First-principles data

Sb4SiSe7 (P-3m1)
functional: HSE06+D3
unit cell volume (Z = 1): 291.6 Å³
volume per atom: 24.30 Å³

In8As8OS31 (P1)
functional: HSEsol
unit cell volume: 1212 Å³
number of atoms in the cell: 48